Calculated properties

Mg4CoV3P16O48 (#1) | r²SCAN+U (remark: the magnetic order is undecided) | magnetic moment per formula unit 6.00 μB
Ti2ZnSb3 (#160) | r²SCAN | total magnetic moment per formula unit 0.00 μB
Gd3In5 (#63) | r²SCAN | total spin moment per formula unit 0.00 μB
rock-salt GdAs | rev-vdW-DF2 | magnetic moment 6.99 μB/formula unit
LiCdVO4 (#63) | r²SCAN | total spin moment per formula unit 0.00 μB
L-SbOF (Pnma) | r²SCAN+D4 | total magnetic moment per formula unit 0.00 μB
KGeNbO5 (#14) | r²SCAN | magnetic moment 0.00 μB per formula unit
Cu2MoCl6 (#146) | r²SCAN (remark: another spin order may be lower) | total spin moment 2.00 μB/formula unit
MnOsSi (#62) | r²SCAN | total spin moment 0.00 μB/formula unit
FePd2PtNi4 (#47) | PBEsol (remark: another spin order may be lower) | net moment per formula unit 6.39 μB
C22H38F6MnN8O4P (#2) | r²SCAN+rVV10 | total magnetic moment 4.0 μB/formula unit
Tl5Si2 (P-3m1) | r²SCAN | net magnetic moment 0.00 μB/formula unit
NaPd3O4 (#223) | PBE | net magnetic moment 0.00 μB/formula unit
Mg(OH)2·H2O (#9) | r²SCAN+D3 | net moment 0.00 μB/formula unit
Tm2Sn2O7 (#227) | r²SCAN (remark: 4f moments left out) | total magnetic moment 0.00 μB/formula unit
YbInGa (#186) | r²SCAN | total magnetic moment per formula unit 0.00 μB